DFT results

| Crystal | Symmetry | System | Theory | Remark | Result |
|---|---|---|---|---|---|
| tetragonal indium(II) sulfide | I4/mmm, #139 | holes | HSE06 with spin–orbit coupling | - | highest power factor over relaxation time (300 K) 9.1 ×10¹⁰ W/(m K² s); highest power factor over relaxation time (600 K) 28 ×10¹⁰ W/(m K² s); highest power factor over relaxation time (900 K) 58 ×10¹⁰ W/(m K² s) |
| orthorhombic YRu<sub>2</sub>B<sub>2</sub> | Fddd, #70 | - | r²SCAN | - | shear modulus 59.5 GPa; Young's modulus 162 GPa; Poisson ratio 0.36; density 7.28 g/cm³; hydrostatic bulk modulus 190 GPa; universal anisotropy index 1.0 |
| orthorhombic Tm<sub>2</sub>CuO<sub>4</sub> | Cmce, #64 | - | r²SCAN+U | 4f moments left out | largest atomic moment 0.58 μB; magnetisation 0.00 T; lead of parallel spins over the best other order -155 meV per magnetic atom |
| hexagonal tellurium(VI) oxide | P6<sub>3</sub>22, #182 | evaluated at temperature T = 600 K | r²SCAN | - | cubic forces at classical thermal displacements percent of harmonic 18; four phonon percent of heat carrying phonons scattering 4; tunnelling percent of conductivity 2 |
| cubic TiNb<sub>6</sub>In | Pm-3, #200 | - | r²SCAN | - | bulk modulus 162 GPa |
| BeAg2GeTe3Se | P1 | +1.5% isotropic strain within the (001) plane | r²SCAN | - | lowest optical phonon at the zone centre (negative if imaginary) 28.73 cm⁻¹ |
| monoclinic Li<sub>3</sub>FeAl<sub>2</sub>O<sub>6</sub> | C2/m, #12 | - | HSE | the magnetic order is undecided | magnetic moment 0.00 μB per atom |
| monoclinic La<sub>2</sub>SnTe | C2/c, #15 | - | r²SCAN+rVV10 | - | volume 34.9 Å³ per atom |
| LiNbO3-type MgTiO3 | R3c | O vacancy | DD-RSH-CAM | further charges may be stable | transition level above valence band (+2/+1) 4.48 eV; transition level below conduction band (+2/+1) 1.97 eV; transition level above valence band (+1/0) 5.11 eV; transition level below conduction band (+1/0) 1.35 eV |
| monoclinic MgMnScS<sub>4</sub> | C2/c, #15 | - | r²SCAN | - | field gradient Vzz (Mg) -0.36 ×10²¹ V/m²; field gradient's asymmetry (Mg) 0.05; quadrupole coupling size (Mg) 1.76 MHz; highest NQR line (Mg) 0.526 MHz; field gradient Vzz (Mn) -0.66 ×10²¹ V/m²; field gradient's asymmetry (Mn) 0.88 |
| orthorhombic YAlGeO<sub>5</sub> | Pbam, #55 | - | r²SCAN with independent particles and HSE06's gap, at 589 nm | - | birefringence at 589 nm, if that lies below the direct gap 0.047; refractive index at 589 nm, if that lies below the direct gap 1.87 |
| cubic Co<sub>3</sub>Al | Fm-3m, #225 | - | GGA-PBEsol | without LO-TO splitting | highest zone-center phonon 360 cm⁻¹ |
| trigonal CsSrNpCl<sub>6</sub> | P-31c, #163 | - | r²SCAN+rVV10 | - | cohesive energy 4.27 eV/atom; density 3.31 g/cm³ |
| orthorhombic LaSi<sub>3</sub>N<sub>5</sub> | P2<sub>1</sub>2<sub>1</sub>2<sub>1</sub>, #19 | - | HSE | - | electronic permittivity 4.75; refractive index 2.18; birefringence 0.016; reflectance below the gap 0.138; electronic polarisability 14.2 Å³ per formula unit |
| Cu6AuZn | P-6m2 | - | r²SCAN | - | permittivity at 633 nm (ε1) -15; permittivity at 633 nm (ε2) 12 |
| monoclinic Ba<sub>2</sub>LaNbO<sub>6</sub> | P2<sub>1</sub>/c, #14 | - | HSE | - | computed band gap 4.59 eV |
| TaB<sub>2</sub>/Si(100) | - | - | r²SCAN | - | interface energy 1.46 J/m² |
| cubic La<sub>4</sub>MgIn<sub>12</sub> | Im-3m, #229 | - | r²SCAN | - | states at the Fermi level 0.62 per eV per atom |
| tetragonal Nd<sub>2</sub>MoO<sub>6</sub> | I4<sub>1</sub>/acd, #142 | - | r²SCAN | - | nearest neighbours (Mo–O) 1.78 Å; nearest neighbours (Nd–O) 2.33 Å |
| tetragonal Rh<sub>2</sub>VSn | I4/mmm, #139 | - | GGA-PBEsol | - | formation energy -0.42 eV per atom |
| P2Te2O9 | Cc | - | r²SCAN | - | shear modulus 42 GPa; Young's modulus 101 GPa |
| orthorhombic Sc<sub>3</sub>Cu | Pnma, #62 | - | r²SCAN | - | field gradient Vzz (Cu) 1.96 ×10²¹ V/m²; field gradient's asymmetry (Cu) 0.41; quadrupole coupling size (Cu) 10.4 MHz; highest NQR line (Cu) 5.37 MHz |
| rhombohedral AgPd<sub>2</sub>Rh<sub>3</sub>Se<sub>8</sub> | R3m, #160 | - | r²SCAN | - | volume 20.8 Å³ per atom |
| tetragonal Pd<sub>2</sub>Au<sub>2</sub>Al | I4/mmm, #139 | point defect Sn<sub>Al</sub>, substitution level 1/5 | SOGGA | - | density of states within about 0.4 eV of the Fermi level 0.320 states/eV per atom |